Calculated properties

monoclinic CsTl2ZrBr8 (space group P2/m, #10)
functional: r2SCAN+rVV10
Fermi-level DOS projected onto Tl 6s orbitals (per eV per Tl atom): 0.003
Fermi-level DOS projected onto Tl 6p orbitals (per eV per Tl atom): 0.003
Fermi-level DOS projected onto Zr 4d orbitals (per eV per Zr atom): 0.001
Fermi-level DOS projected onto Br 4p orbitals (per eV per Br atom): 0.064

tetragonal YNi4P2 (space group P42/mnm, #136)
functional: PBEsol+DMFT at 600 K with a fixed double counting, paramagnetic
band gap of the paramagnetic state from DMFT: 0.0 eV
m*/m_band (DMFT): 1.36
electronic specific heat coefficient γ per formula unit from dynamical mean-field theory: 13.6 mJ/(mol K²)
largest single-axis instantaneous local moment from dynamical mean-field theory: 1.01 μB
maximum persistent local magnetic moment along one axis in the paramagnetic state (DMFT): 0.08 μB

tetragonal NbVO5 (space group P4/nmm, #129)
functional: DFT-r2SCAN
remark: has imaginary modes; without LO-TO splitting
highest Γ-point phonon frequency: 993 cm⁻¹

hexagonal Ba3Fe2RuO9 (space group P63mc, #186)
functional: r2SCAN+U
Fermi-level DOS projected onto Ba 5d orbitals (per eV per Ba atom): 0.048
Fermi-level DOS projected onto Fe 3d orbitals (per eV per Fe atom): 0.15
Fermi-level DOS projected onto Ru 4d orbitals (per eV per Ru atom): 1.86
Fermi-level DOS projected onto O 2p orbitals (per eV per O atom): 0.36

trigonal Gd2PIBr (space group P3m1, #156)
functional: r2SCAN+rVV10
volume: 29.5 Å^3/atom

orthorhombic ThSn2N (space group Cmcm, #63)
functional: r2SCAN+rVV10
highest Drude plasma frequency along any direction: 6.20 eV
plasma frequency anisotropy (ω_p,max − ω_p,min): 4.86 eV

monoclinic MnPd4Sn (space group C2/m, #12)
functional: DFT-r2SCAN
density of states at the Fermi level: 0.34 per eV per atom

trigonal BaOs2O6 (space group P-31m, #162)
functional: DFT-r2SCAN
minimum osmium–oxygen bond distance d_min: 1.96 Å
minimum barium–oxygen bond distance d_min: 2.69 Å

hexagonal KMnP3O9 (space group P-6c2, #188)
functional: r2SCAN+U
largest atomic magnetic moment: 4.31 μB
net magnetization: 0.00 T
FM stabilisation energy against the most favourable competing order: -2 meV per magnetic atom

ferroelectric orthorhombic ZrO2, (110) face, film 7.3 angstroms in thickness
functional: HSEsol
remark: doubtful: it includes the strain energy of another functional's geometry
surface energy σ: 1.58 J/m2
lab value: ZrO2 (monoclinic, P21/c): mean surface energy = 2.9 J/m² (surface enthalpy, hydrated surface, averaged over facets, calorimetry on nanoparticles)

Y3Si5 on Si(110), with segregated Ti
functional: r2SCAN with HSE06 band edges
remark: this method failed its lab check
electron Schottky barrier: 0.48 eV
hole Schottky barrier: 0.64 eV

tetragonal Y2CrAuC (space group P4/mmm, #123)
functional: r2SCAN+SOC
magnetocrystalline anisotropy K: -10.1 MJ/m³
E_MAE: -6.1 meV per magnetic atom
spin magnetization: 0.31 T

NaTi3Bi5 (space group P6/mmm)
functional: r2SCAN+rVV10
color coordinate L*: 72
a* (CIELAB colour): -2
CIELAB b*: 0.00
C* value in CIELAB color space: 2

monoclinic MnNpCl5 (space group C2/c, #15)
functional: r2SCAN+U+rVV10
energy above the convex hull: 151 meV per atom
ρ: 3.59 g/cm3
heat of formation with spin-orbit effects included: -1.914 eV atom⁻¹

AgZnAlF6 (space group P-31c), interstitial H
functional: DFT-HSE06
charge-state transition level (+1/-1) referenced to the VBM: 3.17 eV
charge-state transition level (+1/-1) under the CBM: 1.48 eV

monoclinic ordered Sc0.125Ga0.875N (space group Cm, #8), 300 K
functional: DFT-r2SCAN
a-axis lattice thermal conductivity: 86 W/m·K
lattice contribution to the b-axis thermal conductivity: 92 W/m·K
lattice thermal conductivity κ_l in the c direction: 90 W/m·K